DFT results

formula; symmetry; functional; result
TaSi3C4; P3m1; MACE-MPA-0 (machine-learned potential); "unit cell volume (8 atoms) 92.37 Å³; volume per atom 11.55 Å³"
Tl4Sb3PS4; Cm; PBEsol; unit cell volume (Z = 2) 650.7 Å³